Computed values

With r²SCAN+DMFT at 600 K, paramagnetic, we obtain for tetragonal tantalum molybdenum nitride TaMoN (P4/nmm) a mass enhancement by DMFT of 1.04 and a paramagnet's gap by DMFT of 0.0 eV.
With HSE06, we obtain for orthorhombic barium indium nitride Ba3In2N4 (Pnna) a net moment of 0.00 μB per atom.